Calculated properties

Sc3ReO (space group Cmcm)
functional: r2SCAN meta-GGA
unit cell volume: 323.8 Å³
number of atoms in the cell: 20
volume per atom: 16.19 Å³

AgCuF6 (space group P312)
functional: HSE06 hybrid DFT
conventional cell volume (Z = 1): 95.75 Å³

PtCu5Al2 (space group R-3m)
functional: PET-OMAD-S (machine-learned potential)
unit cell volume (hexagonal axes, Z = 3): 299.2 Å³

GeSi2C2Sn (space group Imm2)
functional: DFT (PBEsol)
unit cell volume: 179.5 Å³
number of formula units Z: 2
volume per atom: 14.96 Å³

Mg2BiS (space group R-3m)
functional: DFT-LDA
unit-cell volume (hexagonal axes, 12 atoms): 254.5 Å³

SrTi2Ir3 (space group P4/mmm)
functional: DFT (PBEsol)
cell volume (6 atoms): 101.4 Å³
volume per atom: 16.90 Å³

Li8OF3 (space group R-3m)
functional: DFT (PBE)
volume of the unit cell (hexagonal axes, Z = 3): 455.8 Å³

Co2AuTa4Se12 (space group C2/m)
functional: r2SCAN+rVV10
volume of the conventional unit cell: 816.2 Å³
number of formula units Z: 2

Be4CuCd (space group F-43m)
functional: SevenNet-0 (machine-learned potential)
unit cell volume (24 atoms): 251.4 Å³
volume per atom: 10.48 Å³

SnWMoSe6 (space group Cm)
functional: rVV10
cell volume (18 atoms): 425.7 Å³

Ta6OsRu (space group P4/mmm)
functional: optB86b-vdW
unit cell volume (Z = 1): 134.7 Å³

VPbS2 (space group P6_3/mmc)
functional: DFT (PBEsol)
volume of the unit cell: 155.6 Å³
number of atoms in the cell: 8
volume per atom: 19.45 Å³

HgBe3O4 (space group I-4m2)
functional: r2SCAN+rVV10
unit cell volume (Z = 2): 146.6 Å³
volume per atom: 9.160 Å³

LaZn2Ge2 (space group P-3m1)
functional: r2SCAN+SOC
unit cell volume: 109.7 Å³
number of atoms in the cell: 5

ordered Mo0.5W0.5SSe (space group P-6m2)
functional: PBE+D3(BJ)
unit cell volume: 110.9 Å³
number of atoms in the cell: 6
volume per atom: 18.49 Å³

Nb3W (space group Immm)
functional: r2SCAN meta-GGA
unit cell volume (Z = 2): 139.2 Å³
volume per atom: 17.40 Å³

antifluorite Ca2Si
functional: r2SCAN meta-GGA
volume of the conventional unit cell (12 atoms): 367.1 Å³

BaReF8 (space group P4/nmm)
functional: r2SCAN meta-GGA
volume of the conventional unit cell (Z = 2): 258.2 Å³

Ta2RhIrSn2 (space group Pmmn)
functional: r2SCAN+rVV10
unit cell volume: 205.1 Å³
number of atoms in the cell: 12

CoS (space group F-43m)
functional: r2SCAN meta-GGA
cell volume (Z = 4): 119.4 Å³
volume per atom: 14.92 Å³

WGe2 (space group I4/mmm)
functional: DFT (PBEsol)
unit cell volume: 89.59 Å³
number of atoms in the cell: 6

S2F2 (space group C2)
functional: r2SCAN+D4
unit-cell volume: 165.3 Å³
number of atoms in the cell: 8
volume per atom: 20.66 Å³

GaBAs2 (space group R3m)
functional: r2SCAN+D4
cell volume (hexagonal axes): 215.3 Å³
number of atoms in the cell: 12

Na5Fe4O9 (space group P-3m1)
functional: r2SCAN+U
unit cell volume: 194.8 Å³
number of atoms in the cell: 18